DFT results

Within HSE06, ZrSnO4 (space group P-421m) is found to have an energy relative to the I41md order of -0.177 meV/atom.